Computed values

Crystal	Space group	Theory	Remark	Result
monoclinic YCu3Si2	C2/m, monoclinic	r2SCAN meta-GGA	-	mean Bader charge (Y) 1.70 e; mean Bader charge (Cu) -0.22 e; mean Bader charge (Si) -0.52 e
tetragonal HgPbS2	P-4m2, tetragonal	r2SCAN meta-GGA	-	energy of formation -0.30 eV per atom
CrIr2Ge	Fm-3m	RPA@PBEsol	doubtful: it includes the strain energy of another functional's geometry	energy of formation -0.07 eV per atom
orthorhombic Sc6Mg5Bi	Cmmm, orthorhombic	r2SCAN meta-GGA	-	field gradient Vzz (Bi) -5.71 ×10²¹ V/m²; field gradient's asymmetry (Bi) 0.14; quadrupole coupling size (Bi) 58.3 MHz; highest NQR line (Bi) 9.70 MHz